Computed values

crystal & symmetry & system & method & remark & result \\
\hline
Sc2Ta3Ir5 & P21/m & - & r2SCAN & - & energy above competing phases 18 meV/atom; states at Fermi level 0.40 per eV per atom \\
TlSr3RhO6 & R-3c & - & r2SCAN & - & energy above hull 0.0 meV/atom; cohesive energy 4.88 eV/atom; density 7.04 g/cm³; formation energy with spin-orbit coupling -2.151 eV/atom \\
ScTiSnN & P63mc & - & HSE06 & - & calculated band gap with spin-orbit coupling 0.00 eV \\
Fm-3m Al(100) on Fm-3m ZrN(100) & - & - & r2SCAN+rVV10 & - & work of separation 1.66 J/m²; shortest distance across 2.12 Å; contact potential 2.34 eV \\
ScSeO & Cmce & - & HSE06 & - & formation energy -2.5 eV per atom \\
ordered In$_{0.5}$Al$_{1.5}$S$_{3}$ & R3m & - & HSE06+D3 & - & calculated least direct gap 3.01 eV; calculated band gap with spin-orbit coupling 2.47 eV; density 3.24 g/cm³; energy above competing phases 58 meV/atom \\
Mn$_{6}$SiB$_{2}$ & Immm & - & r2SCAN & - & shear modulus 119 GPa; Young's modulus 280 GPa; Poisson ratio 0.18; density 6.69 g/cm³; hydrostatic bulk modulus 143 GPa; universal anisotropy index 0.36 \\
Ge$_{5}$Si & C2 & - & HSE06 & - & calculated widest gap near the Fermi level 1.130 eV; calculated gap between filled and empty levels 1.130 eV \\
chalcopyrite zinc tin nitride & I$\bar{4}$2d & - & HSE06 & - & calculated least direct gap 1.19 eV \\
YGd$_{7}$O$_{12}$ & I2$_{1}$2$_{1}$2$_{1}$ & neutral Y vacancy (VY), Y-rich & r2SCAN & - & unrelaxed formation energy 15.58 eV; change of net moment -1 μB \\
Ba4Ru2O9 & P63/mmc & - & r2SCAN & - & formation energy -2.3 eV per atom \\
GaIr$_{3}$ & I4/mmm & - & r2SCAN & - & states at the Fermi level per eV per atom of its element (Ir 5d) 0.50; states at the Fermi level per eV per atom of its element (Ga 4s) 0.040; states at the Fermi level per eV per atom of its element (Ga 4p) 0.11 \\
WN2 & P6422 & - & HSE06 & - & calculated band gap 1.6 eV \\
Zn$_{2}$SnO$_{4}$ (zinc orthostannate) & Cmmm & substitutional Ni impurity at the Sn site (NiSn), in the growth that favours it most & r2SCAN with HSE06 band edges & further charges may be stable & formation energy with Fermi level in mid gap 1.91 eV \\
Pd2Bi & P63/mmc & - & r2SCAN+rVV10 & - & formation energy -0.2 eV per atom \\
niobium lanthanum oxide glass (La/(Nb+La) = 0.43) & - & - & r2SCAN+rVV10 & a learned potential made the glass & Cahill-Pohl minimum thermal conductivity at 300 K 0.76 W/(m K); Cahill-Pohl minimum thermal conductivity at high temperature 0.82 W/(m K); longitudinal speed of sound 4.43 km/s; transverse speed of sound 2.24 km/s \\
Al$_{4}$CaS$_{7}$ & Pmn2$_{1}$ & antisite Al on the S sublattice (AlS), site 4b at 0.24 0.82 0.35 & r2SCAN with HSE06 band edges & further charges may be stable & zero phonon line (hole capture at charge -1) 2.81 eV; relaxation energy (hole capture at charge -1) 0.71 eV; mean phonon energy (hole capture at charge -1) 32 meV; lower bound on the Huang Rhys factor (hole capture at charge -1) 21.9; classical barrier to nonradiative capture (hole capture at charge -1) 1.56 eV; emission peak if radiative (hole capture at charge -1) 2.10 eV \\
Sn$_{2}$CaF$_{6}$ & P$\bar{1}$ & F self-interstitial (F$_{i}$), in the growth that favours it most & r2SCAN+rVV10 with HSE06 band edges & - & formation energy with Fermi level at valence band top (charge 0) 1.33 eV; formation energy with Fermi level at valence band top (charge -1) 2.93 eV \\
GaInSb (Ga fraction 0.111) & F$\bar{4}$3m & random solid solution & HSE06 & - & calculated band gap with spin-orbit coupling 0.15 eV; calculated gap bowing 0.38 eV \\
γ''-Ni$_{3}$Nb & I4/mmm & - & WC & - & density of states within about 0.2 eV of the Fermi level 0.422 states/eV per atom; mean Fermi velocity 3.998 10⁵ m/s \\
In$_{2}$AuPd$_{2}$ & Cmc2$_{1}$ & - & r2SCAN & - & plasma frequency 5.61 eV; rms Fermi velocity 8.20 ×10⁵ m/s; resistivity times mean free path 13.4 ×10⁻¹⁶ Ω m²; lowest plasma frequency 4.67 eV; highest plasma frequency 6.47 eV; resistivity times mean free path along best axis 11.0 ×10⁻¹⁶ Ω m² \\
TiPtGa & P63/mmc & - & r2SCAN & - & shear modulus 59 GPa; Young's modulus 159 GPa \\
ordered Mg$_{0.8}$Zn$_{0.2}$Ga & P4/mmm & - & r2SCAN & - & unscreened plasma energy of free electrons 9.38 eV; least unscreened plasma energy over polarisations 8.08 eV; lowest plasmon 13.37 eV; plasmonic quality −ε1/ε2 at 633 nm 3.6; sunlight absorbed by an opaque piece 12 %; daylight through a 10 nm film 29 % \\
CdZn4Se5 & I-4m2 & - & r2SCAN & signs depend on the cell's orientation & piezoelectric strain coefficient (d15) -2.1 pC/N; piezoelectric strain coefficient (d31) -0.4 pC/N \\